{"formula": "La2Cu3Zn6", "sg": "P-62m", "xc": "DFT (r2SCAN)", "E_hull [meV atom⁻¹]": 102, "atomization energy per atom [eV/atom]": 2.80, "density of states at the Fermi energy [per eV per atom]": 0.54, "Sommerfeld constant without mass enhancement [mJ/(mol K²)]": 14.1, "D_calc [g/cc]": 7.11}
{"formula": "Zr3BN5", "sg": "Pbam, No. 55", "xc": "PET-MAD, harmonic, at constant volume, on a structure that the potential relaxed and DFT didn't", "harmonic heat capacity at 298 K by a learned potential [J/(mol K)]": 153.9}